DFT results

| Formula | Space group | System | Functional | Result |
|---|---|---|---|---|
| Mg₂CdZnSe₄ | Cm | (001) in-plane biaxial strain of -0.8% | GGA-PBEsol | lowest optical phonon at the zone centre (negative if imaginary) 40.99 cm⁻¹; mean electronic relative permittivity 5.936; long-wavelength refractive index (mean over directions) 2.436 |
| Ca3MoO6 | R-3 | - | GGA-PBEsol | lowest optical phonon at the zone centre (negative if imaginary) 110.1 cm⁻¹; mean electronic relative permittivity 4.350; long-wavelength refractive index (mean over directions) 2.086; birefringence (extraordinary less ordinary index) -0.060 |
| RbMgScCl₆ | P312 | - | GGA-PBEsol | lowest optical phonon at the zone centre (negative if imaginary) 55.51 cm⁻¹; mean electronic relative permittivity 2.736; long-wavelength refractive index (mean over directions) 1.654; birefringence (extraordinary less ordinary index) -0.102 |
| InGa₅B₂Sb₈ | R3m | - | MACE-MPA-0+D3(BJ) (machine-learned potential) | lowest optical phonon at the zone centre (negative if imaginary) 20.56 cm⁻¹ |
| SrAgSi | P6₃/mmc | - | GGA-PBEsol | lowest optical phonon at the zone centre (negative if imaginary) 68.28 cm⁻¹; resistivity from phonons at 300 K (in the basal plane) 24.16 μΩ cm; resistivity from phonons at 300 K (along c) 261.0 μΩ cm; electron-phonon coupling constant λ 0.514; electrons' mean free path at 300 K 4.642 nm |
| Ru₅Ni | P-6m2 | - | HSE | lowest optical phonon at the zone centre (negative if imaginary) 83.57 cm⁻¹ |
| MoSi₂ | Cmcm | - | r²SCAN | lowest optical phonon at the zone centre (negative if imaginary) 149.4 cm⁻¹ |
| HgGa₄Bi₄Te | R3m | in the HgGa₄Sb₄Te lattice | r²SCAN | lowest optical phonon at the zone centre (negative if imaginary) 13.85 cm⁻¹ |
| SbRhF6 | R-3 | - | SevenNet-l3i5 (machine-learned potential) | lowest optical phonon at the zone centre (negative if imaginary) 97.63 cm⁻¹ |
| TiRu₂ | Fd-3m | - | r²SCAN | lowest optical phonon at the zone centre (negative if imaginary) -68.76 cm⁻¹ |
| GeS₂ | I-42d | - | MACE-MPA-0 (machine-learned potential) | lowest optical phonon at the zone centre (negative if imaginary) 84.74 cm⁻¹ |
| Sc₂GaN₃ | P3m1 | - | r²SCAN | lowest optical phonon at the zone centre (negative if imaginary) 94.70 cm⁻¹ |